Simulation summary

| Compound | Space group | Theory | Shortest anomalous-dispersion wavelength λ<sub>min</sub> of a waveguide [nm] |
|---|---|---|---|
| C | Immm, #71 | MPB, on r2SCAN+rVV10 with the gap of HSE06 | 1109 |